Task: estimate the r²SCAN+rVV10+SOC result for Ge2SnF8 (C2/m).
Answer: unit-cell volume 325.0 Å³, number of formula units Z 2 and volume per atom 14.77 Å³

Q: What does r2SCAN give for ordered GaAs0.8Sb0.2 (I-4m2, tetragonal)?
A: The unit-cell volume is 478.2 Å³ and the number of atoms in the cell is 20.

Task: estimate the r2SCAN result for Na3LaAs2 (P-3m1).
Answer: unit-cell volume 143.8 Å³ and number of atoms in the cell 6

Task: estimate the r2SCAN result for La2LuThN4 (P2/m).
Answer: unit-cell volume (Z = 1) 135.0 Å³

Task: estimate the PBEsol result for ScTaB2 (Amm2, orthorhombic).
Answer: unit-cell volume 94.79 Å³ and number of atoms in the cell 8

Q: What does PBEsol give for SrAuBi (P6_3mc, hexagonal)?
A: The unit-cell volume is 171.6 Å³, the number of atoms in the cell is 6 and the volume per atom is 28.59 Å³.

Q: What does PBEsol give for ScFeO3 (Amm2, orthorhombic) (remark: not the ground state)?
A: The unit-cell volume is 123.4 Å³ and the number of formula units Z is 2.

Q: What does SevenNet-l3i5+D3(BJ) (machine-learned potential) give for ZrGeSi4N8 (R3m, rhombohedral)?
A: The unit-cell volume (hexagonal axes, 42 atoms) is 398.4 Å³ and the volume per atom is 9.485 Å³.

Task: estimate the r2SCAN result for LaPt2Tl (P63/mmc).
Answer: unit-cell volume (Z = 2) 179.8 Å³

Task: estimate the r²SCAN+rVV10 result for Sr2PbSbO6 (P2_1/c, monoclinic).
Answer: unit-cell volume (Z = 2) 287.8 Å³

Task: estimate the r2SCAN result for Ti4FeAu3 (P4/mmm, tetragonal).
Answer: unit-cell volume (8 atoms) 126.2 Å³

Q: What does PET-OMat-S (machine-learned potential) give for BaHfCCl (R3m)?
A: The unit-cell volume (hexagonal axes, Z = 3) is 252.5 Å³.

Q: What does PET-OMat-S (machine-learned potential) give for ZnCdW2Se8 (P2, monoclinic)?
A: The unit-cell volume is 277.5 Å³, the number of formula units Z is 1 and the volume per atom is 23.12 Å³.

Q: What does BLYP give for CaAuPtGe2 (I-4m2, tetragonal)?
A: The unit-cell volume is 218.0 Å³ and the number of atoms in the cell is 10.

Q: What does PBE give for L12 TiIr3?
A: The unit-cell volume is 58.16 Å³, the number of formula units Z is 1 and the volume per atom is 14.54 Å³.

Q: What does LDA give for YNbO4 (Cmmm)?
A: The unit-cell volume is 153.9 Å³ and the number of formula units Z is 2.